Calculated properties

Task: estimate the r2SCAN+U result for BaMo(BO3)2 (P-1, triclinic).
Answer: average Bader charge of Ba 1.69 e, average Bader charge of Mo 2.47 e, average Bader charge of B 2.41 e and average Bader charge of O -1.50 e

Q: What does r2SCAN+U give for CaFe2O4 (I41/amd, tetragonal)?
A: The mh* (ab plane) is 6.1 m_0 and the effective mass of holes in the c direction is 14 m_0.

Q: What does GGA-PBEsol give for neutral V(Pd) in La2Pd2Au3 (C2/m, monoclinic) (28-atom cell)?
A: The electronic density of states near the Fermi level (within about 0.4 eV) is 0.516 states/eV per atom.

Q: What does r²SCAN give for Pd2CuAu2 (C2/m, monoclinic)?
A: The single-crystal elastic constant C44 is 66.9 GPa, the single-crystal elastic constant C55 is 40.7 GPa, the single-crystal elastic constant C66 is 45.5 GPa, the single-crystal elastic constant C15 is 26.2 GPa, the single-crystal elastic constant C25 is 5.9 GPa and the single-crystal elastic constant C35 is -32.9 GPa.